Simulation summary

SrMn(SeO3)2 [P21/c] by r2SCAN+U => energy above hull 0.0 meV/atom, density 4.14 g/cm³
hexagonal strontium copper antimonide SrCuSb [P6$_{3}$/mmc, #194], oxygen at the antimony position (O$_{Sb}$) by r2SCAN+rVV10 with HSE06 band edges => transition level above valence band (0/-1) 0.05 eV, transition level below conduction band (0/-1) 0.35 eV